DFT results

1. TcAlSi (space group P4/nmm): r2SCAN shifted to the HSE06 gap n∞ 3.94, high-frequency relative permittivity 15.5, refractive index at a wavelength of 589 nm 4.56, zero-frequency electronic birefringence Δn(0) 0.263, birefringence Δn at 589 nm 0.349, optical absorption edge at 1 μm⁻¹ (direct transitions only) 1.81 eV
2. CrSn(SO4)2 (space group C2/m): r2SCAN+U shifted to the HSE06 gap n∞ 1.77, high-frequency relative permittivity 3.13, refractive index at a wavelength of 589 nm 1.80, zero-frequency electronic birefringence Δn(0) 0.049, birefringence Δn at 589 nm 0.055, Abbe coefficient 34
3. Rb2Li2NpSe4 (space group C2/m): r2SCAN+rVV10 shifted to the HSE06 gap n∞ 2.20, high-frequency relative permittivity 4.84, refractive index at a wavelength of 589 nm 2.36, zero-frequency electronic birefringence Δn(0) 0.125, birefringence Δn at 589 nm 0.193, optical absorption edge at 1 μm⁻¹ (direct transitions only) 2.44 eV
4. CmIrH6 (space group R-3m): r2SCAN shifted to the HSE06 gap n∞ 2.58, high-frequency relative permittivity 6.66, refractive index at a wavelength of 589 nm 2.72, zero-frequency electronic birefringence Δn(0) 0.046, birefringence Δn at 589 nm 0.059, Abbe coefficient 14
5. C22H12Cl2N2O (space group P-1): r2SCAN+rVV10 shifted to the HSE06 gap n∞ 1.91, high-frequency relative permittivity 3.63, refractive index at a wavelength of 589 nm 2.01, zero-frequency electronic birefringence Δn(0) 0.388, birefringence Δn at 589 nm 0.477, Abbe coefficient 8.5
6. KAuCl2 (space group R-3m): r2SCAN+rVV10 shifted to the HSE06 gap n∞ 1.62, high-frequency relative permittivity 2.63, refractive index at a wavelength of 589 nm 1.65, zero-frequency electronic birefringence Δn(0) 0.176, birefringence Δn at 589 nm 0.186, Abbe coefficient 37
7. GaAsO4 (space group I4_1md): r2SCAN shifted to the HSE06 gap n∞ 1.99, high-frequency relative permittivity 3.98, refractive index at a wavelength of 589 nm 2.04, zero-frequency electronic birefringence Δn(0) 0.058, birefringence Δn at 589 nm 0.041, optical absorption edge at 1 μm⁻¹ (direct transitions only) 2.98 eV
8. AcMnGeO5 (space group C2/c): r2SCAN+U shifted to the HSE06 gap n∞ 1.95, high-frequency relative permittivity 3.79, refractive index at a wavelength of 589 nm 1.99, zero-frequency electronic birefringence Δn(0) 0.185, birefringence Δn at 589 nm 0.208, Abbe coefficient 33
9. Fr5AgO2Te (space group P4/mmm): r2SCAN+rVV10 shifted to the HSE06 gap n∞ 1.97, high-frequency relative permittivity 3.88, refractive index at a wavelength of 589 nm 2.08, zero-frequency electronic birefringence Δn(0) 0.062, birefringence Δn at 589 nm 0.086, optical absorption edge at 1 μm⁻¹ (direct transitions only) 2.81 eV
10. K2HgNpCl6 (space group R3): r2SCAN+rVV10 shifted to the HSE06 gap n∞ 1.71, high-frequency relative permittivity 2.93, refractive index at a wavelength of 589 nm 1.77, zero-frequency electronic birefringence Δn(0) 0.012, birefringence Δn at 589 nm 0.020, optical absorption edge at 1 μm⁻¹ (direct transitions only) 2.59 eV
11. Ra2BiTaO6 (space group R-3): r2SCAN shifted to the HSE06 gap n∞ 2.20, high-frequency relative permittivity 4.84, refractive index at a wavelength of 589 nm 2.27, zero-frequency electronic birefringence Δn(0) 0.003, birefringence Δn at 589 nm 0.002, Abbe coefficient 23
12. SrAgTeI (space group R-3m): r2SCAN+rVV10 shifted to the HSE06 gap n∞ 2.34, high-frequency relative permittivity 5.48, refractive index at a wavelength of 589 nm 2.53, zero-frequency electronic birefringence Δn(0) 0.033, birefringence Δn at 589 nm 0.071, optical absorption edge at 1 μm⁻¹ (direct transitions only) 2.63 eV